DFT results

When Rh₆PdHg₃Ga₆ [P4/mmm, No. 123] is calculated with r²SCAN, the unit cell volume is 247.7 Å³, the number of atoms in the cell is 16 and the volume per atom is 15.48 Å³. We ran PBEsol on PdCu3 [P63/mmc] and found that its unit cell volume (8 atoms) is 97.55 Å³. We ran PBE on Ho₈Nd₄Mn₅Bi [Immm, No. 71] and found that its unit-cell volume (36 atoms) is 939.2 Å³. We ran PBE+D3(BJ) on ordered W₀.₅Mo₀.₅Te₂ [Cm, No. 8] and found that its conventional cell volume is 290.2 Å³, its number of atoms in the cell is 12 and its volume per atom is 24.18 Å³.